Computed values

ZnInGaSe2S2 (space group C2), at 600 K by r2SCAN -> lattice thermal conductivity 3.7 W/(m K), isotopically pure lattice thermal conductivity 3.7 W/(m K), lattice thermal conductivity in 100 nm grains 2.2 W/(m K), lattice thermal diffusivity 2.2 mm²/s, isochoric heat capacity 1.66 MJ/(m³ K), heat capacity weighted anharmonic linewidth percent of frequency 3.0